Simulation summary

r2SCAN meta-GGA predicts that Y4C3 in #220 has a mean on site force constant (Y) of 173 N/m and a mean on site force constant (C) of 123 N/m. r2SCAN+U+rVV10 gives alpha-CoC2O4·2H2O a mean on site force constant (Co) of 204 N/m, a mean on site force constant (H) of 263 N/m, a mean on site force constant (C) of 876 N/m and a mean on site force constant (O) of 482 N/m. r2SCAN+rVV10 predicts that Ge2Se3 in #166 has a mean on site force constant (Ge) of 93 N/m and a mean on site force constant (Se) of 89 N/m. r2SCAN meta-GGA gives tungstia (WO3) in #14 a mean on site force constant (W) of 741 N/m and a mean on site force constant (O) of 281 N/m. r2SCAN meta-GGA predicts that trisilver arsenate (Ag3AsO4) in #161 has a mean on site force constant (Ag) of 64 N/m, a mean on site force constant (As) of 706 N/m and a mean on site force constant (O) of 218 N/m. r2SCAN+rVV10 gives Sn2Te5 in C2/m a mean on site force constant (Sn) of 83 N/m and a mean on site force constant (Te) of 70 N/m. r2SCAN meta-GGA gives lanthanum(III) phosphate (LaPO4) in #63 a mean on site force constant (La) of 194 N/m, a mean on site force constant (P) of 1010 N/m and a mean on site force constant (O) of 320 N/m. r2SCAN meta-GGA predicts that LaCuO3 in #40 has a mean on site force constant (La) of 180 N/m, a mean on site force constant (Cu) of 393 N/m and a mean on site force constant (O) of 182 N/m. r2SCAN meta-GGA gives BaPd2P2 in #123 a mean on site force constant (Ba) of 54 N/m, a mean on site force constant (Pd) of 99 N/m and a mean on site force constant (P) of 119 N/m. r2SCAN meta-GGA gives Ba3Ir2O9 in R-3c a mean on site force constant (Ba) of 78 N/m, a mean on site force constant (Ir) of 756 N/m and a mean on site force constant (O) of 191 N/m. r2SCAN+rVV10 gives C6H4HgN4S2 in #15 a mean on site force constant (Hg) of 82 N/m, a mean on site force constant (C) of 792 N/m, a mean on site force constant (N) of 602 N/m, a mean on site force constant (H) of 230 N/m and a mean on site force constant (S) of 222 N/m. r2SCAN+rVV10 gives orthorhombic osmium(VI) fluoride a mean on site force constant (Os) of 1072 N/m and a mean on site force constant (F) of 175 N/m. r2SCAN+rVV10 gives CuIn5Te8 in #111 a mean on site force constant (Cu) of 59 N/m, a mean on site force constant (In) of 112 N/m and a mean on site force constant (Te) of 99 N/m. r2SCAN+U predicts that ilmenite nickel titanium trioxide has a mean on site force constant (Ni) of 185 N/m, a mean on site force constant (Ti) of 376 N/m and a mean on site force constant (O) of 214 N/m. r2SCAN meta-GGA gives BaMnP2S8 in #147 a mean on site force constant (Ba) of 40 N/m, a mean on site force constant (Mn) of 170 N/m, a mean on site force constant (P) of 318 N/m and a mean on site force constant (S) of 134 N/m. r2SCAN meta-GGA predicts that TaW3 in #71 has a mean on site force constant (Ta) of 304 N/m and a mean on site force constant (W) of 299 N/m.